r²SCAN with HSE06 band edges predicts that sulfur on the phosphorus site in zinc-blende AlP (F-43m, no. 216) (in the growth environment that most promotes this defect) (remark: further charges may be stable) has an E_form (E_F at midgap) of -0.17 eV.